DFT results

Formula & Space group & Theory & Remark & Result \\
\hline
hcp Rh & P63/mmc & DFT-PBE & - & conventional cell volume 28.20 Å³; number of atoms in the cell 2 \\
AgSbS2 (silver antimony sulfide) & Pnma & PET-MAD-S 1.6 (machine-learned potential) & - & conventional cell volume 384.6 Å³; number of formula units Z 4 \\
MnIrGe2 & Pmmn & DFT-r2SCAN & - & cell volume (Z = 2) 118.0 Å³ \\
orthorhombic tantalum(V) nitride & - & optB86b-vdW & - & volume of the conventional unit cell 411.2 Å³; number of formula units Z 4 \\
CoF3 (cobalt trifluoride) & R-3c & r2SCAN+rVV10 & - & unit cell volume (hexagonal axes, 24 atoms) 274.8 Å³ \\
WMoSe4 & Pmma & MACE-MPA-0+D3(BJ) (machine-learned potential) & - & cell volume 247.2 Å³; number of formula units Z 2 \\
Li2LaInO4 & I-42m & DFT-r2SCAN & - & volume of the unit cell (16 atoms) 200.4 Å³; volume per atom 12.52 Å³ \\
CaMg2NiIn2 & Cmcm & DFT-r2SCAN & - & cell volume V 537.1 Å³; number of atoms in the cell 24 \\
Al3InP4 & P-43m & DFT-PBE & - & volume of the conventional unit cell 176.7 Å³; number of formula units Z 1 \\
HfTi3SiC2 & Cmcm & r2SCAN+SOC & - & unit cell volume (Z = 4) 374.4 Å³ \\
IrInO4 & P2_1/c & DFT-HSE06 & - & conventional cell volume (12 atoms) 139.4 Å³; volume per atom 11.62 Å³ \\
Ti2TaAl3 & P2/m & MACE-MPA-0 (machine-learned potential) & - & cell volume V (6 atoms) 97.71 Å³ \\
C22H24S2 & P-1 & rVV10 & - & cell volume (48 atoms) 435.0 Å³; volume per atom 9.063 Å³ \\
CdMn2O3 & P-3m1 & r2SCAN+U & - & conventional cell volume 69.96 Å³; number of atoms in the cell 6 \\
Zr2SeS2 & C2/m & DFT-r2SCAN & - & volume of the conventional unit cell (Z = 4) 430.2 Å³; volume per atom 21.51 Å³ \\
Sn2HgZnS4 & R3m & DFT-PBEsol & - & unit-cell volume (hexagonal axes) 631.2 Å³; number of atoms in the cell 24 \\
rock-salt ZrN & Fm-3m & vdW-DF-cx & - & unit cell volume (8 atoms) 95.50 Å³ \\
Ga10Sb7PAs2 & Pm & PET-MAD-S 1.6 (machine-learned potential) & - & unit cell volume (20 atoms) 535.0 Å³; volume per atom 26.75 Å³ \\
Na3AgC2O6 & P-6m2 & DFT-PBE & - & volume of the conventional unit cell (Z = 1) 155.4 Å³; volume per atom 12.95 Å³ \\
Ca3YAl8 & R3m & DFT-r2SCAN & - & unit cell volume (hexagonal axes, Z = 3) 751.7 Å³ \\
WGa2OF5 & I4mm & DFT-r2SCAN & - & cell volume V 302.3 Å³; number of atoms in the cell 18 \\
LiBa2AlO4 & Cmc2_1 & DFT-PBE & - & volume of the unit cell (32 atoms) 493.1 Å³ \\
Ta3HfO8 & Pmmm & DFT-PBEsol & doubtful: the cell isn't fully relaxed & unit cell volume (12 atoms) 123.0 Å³ \\
Cr8B & Pmmm & DFT-r2SCAN & - & cell volume V (Z = 4) 431.3 Å³ \\
MgHfNi4 & F-43m & DFT (LDA) & - & volume of the conventional unit cell (Z = 4) 298.2 Å³ \\
CsCaBrCl2 & P4/mmm & PET-OMat-S+D3(BJ) (machine-learned potential) & - & cell volume V 166.1 Å³; number of atoms in the cell 5 \\
Zr2AuAl3 & R-3m & DFT-r2SCAN & - & conventional cell volume (hexagonal axes) 318.2 Å³; number of formula units Z 3; volume per atom 17.68 Å³ \\
InB2N2P & P3m1 & r2SCAN+D4 & - & unit cell volume 61.04 Å³; number of formula units Z 1 \\
Gd5Ga3 & I4/mcm & DFT-r2SCAN & - & unit-cell volume 845.4 Å³; number of formula units Z 4 \\
W2Pt3Au3 & P4mm & EAM (force field) & - & conventional cell volume (8 atoms) 134.2 Å³ \\
InGa2Al5N8 & P-42m & PET-MAD-S 1.6 (machine-learned potential) & - & unit cell volume 179.9 Å³; number of atoms in the cell 16 \\
Al2Ge2O7 & P21/c & DFT-r2SCAN & - & conventional cell volume 250.1 Å³; number of formula units Z 2 \\